## PtCuAl (Ama2)
HSE06 results
volume of the conventional unit cell: 164.1 Å³
number of formula units Z: 4

## Ge2Bi3SbTe8 (Pm)
rev-vdW-DF2 results
unit cell volume (14 atoms): 449.8 Å³

## ZrIrPdCu (Pmmm)
r2SCAN results
unit cell volume (Z = 1): 60.84 Å³

## Ca2Zn7 (R-3m)
r2SCAN results
volume of the unit cell (hexagonal axes): 963.9 Å³
number of atoms in the cell: 54